First-principles data

Pt₂Pd₃Ge₂V₃ (P3m1) by WC (remark: another spin order may be lower) → total spin moment 5.72 μB/formula unit
barium ferroniobate (Amm2) by r2SCAN (remark: another spin order may be lower) → total spin moment 4.72 μB/formula unit
Ca3MgCrO6 (C2/c) by r2SCAN (remark: another spin order may be lower) → total spin moment 1.99 μB/formula unit
Na2LiVH6 (Fm-3m) by PBEsol (remark: another spin order may be lower) → total spin moment 2.0 μB/formula unit
lithiophilite (lithium manganese(II) phosphate) by r²SCAN+D3 (remark: D3 may have made this false; in its own antiferromagnetic order) → total spin moment 0.00 μB/formula unit
MgHgSi₂As₄ (I4̄) by r2SCAN → total spin moment 0.00 μB/formula unit
CePtSi (P6₃/mmc) by r2SCAN → total spin moment 0.00 μB/formula unit
Zr₁₅N₁₆ (P6̄m2) by r2SCAN → total spin moment 0.00 μB/formula unit
Cu₄Nb₄Mo₃Se₁₄ (R3̄) by r²SCAN+rVV10 → total spin moment 0.00 μB/formula unit
ZrTa₅C₂ (P2₁/m) by r2SCAN → total spin moment 0.00 μB/formula unit
Ba3RuO5 (Immm) by OFR2 (remark: other calculations of this phase find no net moment) → total spin moment 0.93 μB/formula unit
gamma-MoC (P-6m2) by r2SCAN → total spin moment 0.00 μB/formula unit
VTe2 (C2/m) by r²SCAN+rVV10 (remark: the magnetic order is undecided) → total spin moment 1.30 μB/formula unit
PtCoAl (P6̄2m) by r2SCAN (remark: another spin order may be lower) → total spin moment 1.41 μB/formula unit
Rb₅P₄ (C2/m) by r²SCAN+rVV10 → total spin moment 0.00 μB/formula unit
AuFeOSe (Cmme) by HSE06 → total spin moment 0.29 μB/formula unit